Simulation summary

Task: estimate the r²SCAN+U result for Cs2V4O9 (P42/m).
Answer: cesium 5p occupation number per atom 6.0, band center ε_5p − E_VBM of occupied Cs states -7.99 eV, vanadium 3d occupation number per atom 3.0, band center ε_3d − E_VBM of occupied V states -3.41 eV, oxygen 2p occupation number per atom 4.9 and band center ε_2p − E_VBM of occupied O states -3.88 eV

Q: What does HSEsol give for PtMo3Nb4 (No. 47) ((001) plane strained biaxially by +4.5%)?
A: The lowest optical phonon frequency at Γ (imaginary shown as negative) is 71.82 cm-1.

Task: estimate the DFT-r2SCAN result for GaInSTe2 (No. 9) (remark: without LO-TO splitting).
Answer: highest Γ-point phonon frequency 369 cm-1

Q: What does a dielectric-dependent hybrid with spin–orbit coupling give for KNbO3/PbZr0.25Hf0.75O3 on KNbO3(001) (remark: this method failed a lab check: barrier for electrons)?
A: The conduction band offset (second layer relative to the first layer) is 0.764 eV.

Task: estimate the DFT-r2SCAN result for Cd2UO5 (No. 15) ((001) plane strained biaxially by +2%).
Answer: εs 14.4

Task: estimate the DFT-r2SCAN result for Cd5ZnS2Te4 (P3m1).
Answer: theoretical Eg 0.63 eV

Task: estimate the DFT-r2SCAN result for the NiLaBN(110) surface (No. 129) (outermost layer LaBN, subsurface Ni and, on the other side, outermost layer Ni, subsurface LaBN).
Answer: averaged surface energy E_surf 1.26 J/m² and mean direction-averaged surface stress (tensile positive) 2.0 N/m

Task: estimate the DFT-r2SCAN result for the Ir4Ni(121) surface (No. 87).
Answer: γ_surf 2.42 J/m²